Compound & Symmetry & Theory & Anisotropic Migdal–Eliashberg critical temperature T$_c$ calculated with r²SCAN [K] \\
\hline
Zr$_6$TiN$_6$H$_2$ & R3m & anisotropic Eliashberg theory in r2SCAN & 5.8 \\